Formula, Symmetry, Theory, Result
CsBaTa3Ru8In2Sn5, Pmmm, r2SCAN+rVV10, volume of the unit cell 918.0 Å³; number of formula units Z 2; volume per atom 22.95 Å³
ZrGa3, I4/mmm, PET-OMat-S (machine-learned potential), cell volume V 141.2 Å³; number of formula units Z 2
Mn2GaAl(AsO4)4, P-1, hybrid DFT (HSE06), cell volume 277.4 Å³; number of atoms in the cell 24
Ba2LaAu, P4/mmm, DFT (r2SCAN), unit cell volume 163.5 Å³; number of atoms in the cell 4
tetragonal Ag3In, I4/mmm, PET-OMat-S (machine-learned potential), volume of the unit cell 152.4 Å³; number of atoms in the cell 8; volume per atom 19.05 Å³
Mg2CdZn3Se6, P3m1, DFT (r2SCAN), unit-cell volume (Z = 1) 298.8 Å³
BaMg2N2, P-3m1, BEEF-vdW, cell volume V 80.79 Å³; number of atoms in the cell 5; volume per atom 16.16 Å³
tetragonal LuSi2NbO8, I-4m2, DFT (PBE), unit cell volume (24 atoms) 262.8 Å³
trigonal InGa2As3, P3m1, GFN1-xTB (tight binding), conventional cell volume (Z = 1) 147.2 Å³
hexagonal YCuSi, P63/mmc, DFT (LDA), unit cell volume (Z = 2) 105.1 Å³
cubic Li2RuIn, F-43m, DFT (PBEsol), unit cell volume 241.7 Å³; number of atoms in the cell 16
rhombohedral Sc2S3 (discandium trisulfide), R-3c, DFT (LDA), cell volume V (hexagonal axes) 598.4 Å³; number of atoms in the cell 30; volume per atom 19.95 Å³